{"compound": "ZnAuAgY", "space_group": "F-43m, #216", "method": "r2SCAN", "energy above hull (E_hull) [meV atom⁻¹]": 129, "atomisation energy per atom [eV atom⁻¹]": 3.40, "density of states at the Fermi level [per eV per atom]": 0.63, "band-structure Sommerfeld coefficient γ_band [mJ/(mol K²)]": 5.96, "theoretical density [g/cm3]": 9.81, "heat of formation with spin-orbit effects included [eV atom⁻¹]": -0.441}
{"compound": "CdPtSbO6", "space_group": "P-31c", "method": "r2SCAN", "energy above hull (E_hull) [meV atom⁻¹]": 72, "atomisation energy per atom [eV atom⁻¹]": 4.01, "density of states at the Fermi level [per eV per atom]": 0.41, "band-structure Sommerfeld coefficient γ_band [mJ/(mol K²)]": 8.73, "theoretical density [g/cm3]": 7.71, "heat of formation with spin-orbit effects included [eV atom⁻¹]": -1.094}
{"compound": "RhZr4Hf", "space_group": "C2/m, #12", "method": "r2SCAN", "energy above hull (E_hull) [meV atom⁻¹]": 68, "atomisation energy per atom [eV atom⁻¹]": 6.01, "density of states at the Fermi level [per eV per atom]": 0.85, "band-structure Sommerfeld coefficient γ_band [mJ/(mol K²)]": 11.94, "theoretical density [g/cm3]": 8.53, "heat of formation with spin-orbit effects included [eV atom⁻¹]": -0.251}
{"compound": "InZrMg", "space_group": "Amm2, #38", "method": "r2SCAN", "energy above hull (E_hull) [meV atom⁻¹]": 21, "atomisation energy per atom [eV atom⁻¹]": 3.57, "density of states at the Fermi level [per eV per atom]": 0.38, "band-structure Sommerfeld coefficient γ_band [mJ/(mol K²)]": 2.67, "theoretical density [g/cm3]": 5.85}
{"compound": "InNi2S3", "space_group": "P-3m1, #164", "method": "r2SCAN", "energy above hull (E_hull) [meV atom⁻¹]": 81, "atomisation energy per atom [eV atom⁻¹]": 3.93, "density of states at the Fermi level [per eV per atom]": 0.22, "band-structure Sommerfeld coefficient γ_band [mJ/(mol K²)]": 3.12, "theoretical density [g/cm3]": 5.38}
{"compound": "Y4BTe3", "space_group": "Cmmm, #65", "method": "r2SCAN+rVV10", "energy above hull (E_hull) [meV atom⁻¹]": 43, "atomisation energy per atom [eV atom⁻¹]": 5.21, "density of states at the Fermi level [per eV per atom]": 0.29, "band-structure Sommerfeld coefficient γ_band [mJ/(mol K²)]": 5.52, "theoretical density [g/cm3]": 5.79, "heat of formation with spin-orbit effects included [eV atom⁻¹]": -1.305}
{"compound": "ZnPtRuSc", "space_group": "Pmmm, #47", "method": "r2SCAN", "energy above hull (E_hull) [meV atom⁻¹]": 53, "atomisation energy per atom [eV atom⁻¹]": 5.08, "density of states at the Fermi level [per eV per atom]": 0.39, "band-structure Sommerfeld coefficient γ_band [mJ/(mol K²)]": 3.72, "theoretical density [g/cm3]": 11.18, "heat of formation with spin-orbit effects included [eV atom⁻¹]": -0.692}
{"compound": "AuNi2Nb2", "space_group": "P4/mbm, #127", "method": "r2SCAN", "energy above hull (E_hull) [meV atom⁻¹]": 52, "atomisation energy per atom [eV atom⁻¹]": 5.31, "density of states at the Fermi level [per eV per atom]": 0.78, "band-structure Sommerfeld coefficient γ_band [mJ/(mol K²)]": 9.25, "theoretical density [g/cm3]": 11.23, "heat of formation with spin-orbit effects included [eV atom⁻¹]": -0.205}
{"compound": "Cu3Ca2", "space_group": "Cmce, #64", "method": "r2SCAN", "energy above hull (E_hull) [meV atom⁻¹]": 10, "atomisation energy per atom [eV atom⁻¹]": 3.27, "density of states at the Fermi level [per eV per atom]": 0.48, "band-structure Sommerfeld coefficient γ_band [mJ/(mol K²)]": 5.65, "theoretical density [g/cm3]": 4.54}
{"compound": "ZnLa4C", "space_group": "C2/c, #15", "method": "r2SCAN", "energy above hull (E_hull) [meV atom⁻¹]": 95, "atomisation energy per atom [eV atom⁻¹]": 4.27, "density of states at the Fermi level [per eV per atom]": 0.86, "band-structure Sommerfeld coefficient γ_band [mJ/(mol K²)]": 12.18, "theoretical density [g/cm3]": 5.88}
{"compound": "NbPd4Pt", "space_group": "Cmmm", "method": "r2SCAN", "energy above hull (E_hull) [meV atom⁻¹]": 24, "atomisation energy per atom [eV atom⁻¹]": 5.16, "density of states at the Fermi level [per eV per atom]": 0.68, "band-structure Sommerfeld coefficient γ_band [mJ/(mol K²)]": 9.54, "theoretical density [g/cm3]": 12.92, "heat of formation with spin-orbit effects included [eV atom⁻¹]": -0.408}
{"compound": "Zn6Au3Ag2", "space_group": "Cmmm, #65", "method": "r2SCAN", "energy above hull (E_hull) [meV atom⁻¹]": 98, "atomisation energy per atom [eV atom⁻¹]": 2.33, "density of states at the Fermi level [per eV per atom]": 0.25, "band-structure Sommerfeld coefficient γ_band [mJ/(mol K²)]": 6.4, "theoretical density [g/cm3]": 11.18, "heat of formation with spin-orbit effects included [eV atom⁻¹]": -0.075}
{"compound": "Am5CeN6", "space_group": "C2/m, #12", "method": "r2SCAN", "energy above hull (E_hull) [meV atom⁻¹]": 3, "atomisation energy per atom [eV atom⁻¹]": 5.05, "density of states at the Fermi level [per eV per atom]": 0.70, "band-structure Sommerfeld coefficient γ_band [mJ/(mol K²)]": 19.7, "theoretical density [g/cm3]": 12.61, "heat of formation with spin-orbit effects included [eV atom⁻¹]": -1.454}
{"compound": "Ga3PtPdBa", "space_group": "Cmcm, #63", "method": "r2SCAN", "energy above hull (E_hull) [meV atom⁻¹]": 100, "atomisation energy per atom [eV atom⁻¹]": 4.04, "density of states at the Fermi level [per eV per atom]": 0.43, "band-structure Sommerfeld coefficient γ_band [mJ/(mol K²)]": 6.06, "theoretical density [g/cm3]": 7.80, "heat of formation with spin-orbit effects included [eV atom⁻¹]": -0.647}
{"compound": "Nb6Ni16Ge7", "space_group": "Fm-3m", "method": "r2SCAN", "energy above hull (E_hull) [meV atom⁻¹]": 3, "atomisation energy per atom [eV atom⁻¹]": 5.22, "density of states at the Fermi level [per eV per atom]": 0.64, "band-structure Sommerfeld coefficient γ_band [mJ/(mol K²)]": 43.8, "theoretical density [g/cm3]": 9.09}
{"compound": "C14 Laves phase Fe2Nb", "method": "r2SCAN", "energy above hull (E_hull) [meV atom⁻¹]": 3, "atomisation energy per atom [eV atom⁻¹]": 5.28, "density of states at the Fermi level [per eV per atom]": 0.88, "band-structure Sommerfeld coefficient γ_band [mJ/(mol K²)]": 6.24, "theoretical density [g/cm3]": 8.25}